| Crystal | Space group | Case | Theory | Theoretical electronic band gap [eV] | experiment |
|---|---|---|---|---|---|
| Co₃Ni₁₂Cu | P4/mmm, tetragonal | - | r²SCAN | 0.00 | - |
| BaZrBr₆ | C2/m, monoclinic | - | HSE06 | 3.52 | - |
| Zr₃WN₆ | Cmc2₁, orthorhombic | - | HSE06 | 2.60 | - |
| Na₂BaHfF₈ | P2/m, monoclinic | - | HSE06 | 7.20 | - |
| RhCoP | P4/nmm, tetragonal | (100)-oriented surface, slab thickness = 14.0 Å | HSE06 | 0.00 | - |
| VS | P-6m2 | - | rSCAN | 0.00 | - |
| C₈H₈CuN₁₄O₄ | P2₁/c, monoclinic | - | HSE06 | 4.40 | - |
| rock-salt MgO | - | +3.6% (110) biaxial strain | GLLB-SC | 7.48 | unstrained MgO (rock-salt, Fm-3m): band gap 7.8 eV (approximate) |